Computed values

formula; symmetry; system; theory; result
Na₃AlF₆; I4/mmm, tetragonal; at 15 GPa; DFT (PBEsol); effective mass of electrons 0.59 m0
Na₂CuTaS₄; I4̄2m, tetragonal; -; hybrid DFT (HSE06); calculated min. direct gap 2.794 eV
LaGaOS₂; Pbcm, orthorhombic; (121) surface plane; DFT (r2SCAN); surface energy σ 0.7 J m-2
Cd₂SnSiAs₄; I4̄, tetragonal; -; hybrid DFT (HSE06); "calculated largest gap near EF 0.842 eV; calculated energy separation between the highest filled and lowest empty states 0.842 eV"